Simulation summary

We ran PBEsol on tetragonal Ga₂GeTe₄ (space group I-4m2) and found that its volume of the unit cell is 369.9 Å³ and its number of atoms in the cell is 14.
We ran r²SCAN on tetragonal InTe (space group I4/mcm) and found that its volume of the unit cell is 533.4 Å³ and its number of formula units Z is 8.